Computed values

According to r²SCAN, Mg2AlO2(BO3) in Pbam has a mean atomic volume of 9 Å^3/atom.
At the r²SCAN level, PdAu2Zn in I4/mmm shows a ΔEf of -0.3 eV atom⁻¹.
At the r²SCAN level, Ag3Cu4 in R3 shows a ΔEf of 0.1 eV atom⁻¹.
At the r2SCAN+SOC level, p-type conduction in TlInS2 in R-3m (remark: The undoped crystal's own electrons and holes change the coefficient by 10 μV/K or more up to 10¹⁸ per cm³ at 900 K, and the second set's often at heavier doping and lower temperature too. Those values hang on the gap, and on giving electrons and holes the same relaxation time. r2SCAN usually makes a gap too narrow. HSE06 gives these bands a gap of 1.21 eV) shows a thermoelectric power (TEP) at 900 K with doping of 1e+18 per cubic centimetre of 418 μV/K, a thermoelectric power (TEP) at 900 K with doping of 1e+19 per cubic centimetre of 400 μV/K, a thermoelectric power (TEP) at 900 K with doping of 1e+20 per cubic centimetre of 212 μV/K and a thermoelectric power (TEP) at 900 K with doping of 1e+21 per cubic centimetre of 93 μV/K.
According to r2SCAN with HSE06 band edges, Ce on Li's site in LiTa3O8 in C2/c (in the growth that favours it most) (remark: further charges may be stable) has an energy of defect formation with the Fermi level at the gap centre of -2.54 eV.
At the r²SCAN level, Pd5Te2 in C2/c shows a Vzz at the Te nucleus of 9.11 ×10²¹ V/m² and a (Vxx − Vyy)/Vzz at the Te site of 0.89.
At the EAM (force field) level, TaWAl2 in Pm (remark: doubtful: it relaxed to a cell whose proportions differ from the given one's by over 8%; without LO-TO splitting) shows a highest phonon wavenumber at q = 0 (without LO–TO splitting) of 281 cm⁻¹.
According to r²SCAN, AgHf2TeO8 in Cmmm (remark: elastically unstable) has a density ρ of 8.08 g/cm^3.
According to r²SCAN, Y6AsN2S2 in C2/m has a mean atomic volume of 20 Å^3/atom.
According to r²SCAN, ZrPd3Ge2 in Pmc2_1 has a ΔEf of -0.6 eV atom⁻¹.
According to r²SCAN, amorphous 41Al2O3-29.9Li2O-29.1SiO2 (mol%) (remark: a learned potential made the glass) has a DC dielectric constant of 7.742.
At the r²SCAN level, a (100) slab of Ca2ZnSbN in P4/mmm (top layer half a layer of CaSb, then CaZnN) shows a vacuum work function of 3.0 eV.
According to GGA-PBEsol, In5P3As2 in C2 has a ΔEf of -0.2 eV atom⁻¹.
At the r2SCAN+SOC level, p-type conduction in SrMg2CrN4 in Pmn2_1 shows a maximum PF/τ at room temperature of 14 ×10¹⁰ W/(m K² s), a maximum PF/τ at 600 K of 33 ×10¹⁰ W/(m K² s) and a maximum PF/τ at 900 K of 41 ×10¹⁰ W/(m K² s).
At the r2SCAN+rVV10 level, hexagonal Lu(10-10) on cubic ZnS(100) shows a shortest nearest-neighbor distance across the interface of 2.62 Å and an interface dipole of -2.42 eV.
At the r²SCAN level, Pd8AuAl2 in Immm shows a CIELAB lightness L* of 82, an a* coordinate in CIELAB color space of 0.00, a b* coordinate in CIELAB colour space of 3 and a C* (CIELAB color) of 3.
At the r2SCAN+rVV10 level, Ba8Bi3PBr4 in R-3m shows an energy above the ground-state hull of 53 meV/atom, an energy of cohesion of 3.91 eV atom⁻¹, a density ρ of 5.24 g/cm^3 and a ΔEf with SOC of -1.718 eV atom⁻¹.
According to r²SCAN, MgIr2Cu in C2/m has a CIELAB lightness L* of 81, an a* coordinate in CIELAB color space of 3, a b* coordinate in CIELAB colour space of -1 and a C* (CIELAB color) of 3.
At the PET-MAD-S 1.6 (machine-learned potential) level, CaPtN in P4_2/mmc shows a C44 of 28.05 GPa, a VRH Poisson's ratio of 0.319, a longitudinal acoustic velocity (polycrystalline average) of 4.562 km s⁻¹, a S-wave velocity of the polycrystalline material of 2.351 km s⁻¹ and a Debye temperature from elastic constants of 305.4 K.
According to r2SCAN+rVV10, K3NdAs2S8 in C2/c (remark: 4f levels left out) has a pressure derivative of the band gap of -59.5 meV/GPa, a calculated dE_g/d ln V of 1.05 eV, a calculated hydrostatic deformation potential of the lowest direct gap (dE/d ln V) of 1.06 eV and a bulk modulus B of 17.6 GPa.
At the r²SCAN level, Ba3SrMg in C2/m (remark: metallic, and in good metals electrons carry most of the heat) shows a B/G ratio of 1.71, a longitudinal sound velocity vL of 2.41 km s⁻¹, a transverse sound velocity of 1.38 km s⁻¹, an average sound velocity of 1.54 km s⁻¹, a Debye characteristic temperature of 121 K and a κph,min of 0.20 W/m-K.
According to r2SCAN+U, a (10-10) slab of MnSnVF6 in P-31c (top layer half a layer of Sn2F4, then MnV) has a sphere-integrated magnetic moment of the topmost manganese atoms of 4.08 Bohr magnetons and a sphere-integrated magnetic moment of the topmost vanadium atoms of 2.20 Bohr magnetons.
According to r²SCAN, Cr2MnGa in Imm2 has a resistivity–mean free path product along the worst axis of 63.1 ×10⁻¹⁶ Ω m².
According to r2SCAN+rVV10, C12H12Br2CdN2 in C2/c has a H–C nearest-neighbor distance of 1.08 Å, a N–C nearest-neighbor distance of 1.33 Å, a NN C–C separation of 1.38 Å, a N–Cd nearest-neighbor distance of 2.35 Å and a Cd–Br nearest-neighbor distance of 2.69 Å.
At the r2SCAN+SOC level, C14H20O2S in P1 shows a SOC-corrected r2SCAN band gap of 3.43 eV.
According to HSE, Si 2p3/2 core electrons in H-type La2Si2O7 in P-1 has a VBM-referenced binding energy (BE) of 98.18 eV.
According to r2SCAN+rVV10, La3RhTe2 in I4/mmm has a number of 5d electrons per lanthanum atom in filled states of 2.0, a centre of gravity of the occupied La 5d states with respect to the Fermi energy of -2.71 eV, a number of 4f electrons per lanthanum atom in filled states of 0.2, a centre of gravity of the occupied La 4f states with respect to the Fermi energy of -2.42 eV, a number of 4d electrons per rhodium atom in filled states of 8.3 and a centre of gravity of the occupied Rh 4d states with respect to the Fermi energy of -2.64 eV.
According to r2SCAN+rVV10, amorphous C35Si31H18N16 (density 2.638 g/cm³) (remark: a learned potential made the glass) has a harmonic specific heat at 500 K of 1.12 J/(g K) and a harmonic specific heat at 600 K of 1.22 J/(g K).
According to SevenNet-l3i5 (machine-learned potential), Hf2N2Se in Immm has a mean atomic volume of 18 Å^3/atom.
According to r2SCAN+U+rVV10, Mn3VI8 in R-3m has an energy above the ground-state hull of 0.0 meV/atom, a density ρ of 5.05 g/cm^3 and a ΔEf with SOC of -0.811 eV atom⁻¹.
At the r²SCAN level, NaLiHSiB3O8 in P2_1/c shows an elastic modulus c44 of 33.8 GPa, an elastic modulus c55 of 44.5 GPa, an elastic modulus c66 of 30.0 GPa, an elastic modulus c15 of 5.5 GPa, an elastic modulus c25 of 3.8 GPa and an elastic modulus c35 of 16.6 GPa.
At the r²SCAN level, CsNaPbF6 in P312 shows an electron effective mass of 1.40 m0.